We ran HSE on FrCu₃S₂ (P3̄m1) and found that its cell volume V (6 atoms) is 179.1 Å³ and its volume per atom is 29.86 Å³.
We ran vdW-DF-C09 on Ba3SrPo4 (Pm-3m) and found that its conventional cell volume is 343.1 Å³ and its number of formula units Z is 1.
We ran SevenNet-l3i5 (machine-learned potential) on HfZr₂Co (Cmc2₁) and found that its conventional cell volume (16 atoms) is 315.9 Å³.
When Al4Sb3P (P-43m) is calculated with GGA-PBEsol, the cell volume V is 214.8 Å³ and the number of formula units Z is 1.
When BaHSeI (Cmc2₁) is calculated with PET-OMat-S (machine-learned potential), the cell volume V (16 atoms) is 594.3 Å³.
When La₂Ag₃AuSi₄ (C222) is calculated with PET-OMat-S (machine-learned potential), the volume of the unit cell is 396.6 Å³ and the number of atoms in the cell is 20.
When Hf₄Si₂CP (P3̄m1) is calculated with optB86b-vdW, the cell volume V is 134.3 Å³ and the number of formula units Z is 1.
We ran GGA-PBEsol on Ag₂NaTa₃O₉ (P3̄m1) and found that its cell volume V is 184.8 Å³, its number of formula units Z is 1 and its volume per atom is 12.32 Å³.
When NaCd2 (Fd-3m) is calculated with GGA-PBEsol, the unit cell volume is 571.7 Å³, the number of formula units Z is 8 and the volume per atom is 23.82 Å³.
When Cs₂O (P4/nmm) is calculated with GGA-PBE, the unit cell volume is 196.7 Å³ and the number of atoms in the cell is 6.
We ran r²SCAN on Zn2ThGe4O12 (P4/nbm) and found that its unit cell volume (Z = 2) is 470.4 Å³ and its volume per atom is 12.38 Å³.
When Ti₃As₄ (I4̄3d) is calculated with r²SCAN, the cell volume V is 472.3 Å³ and the number of atoms in the cell is 28.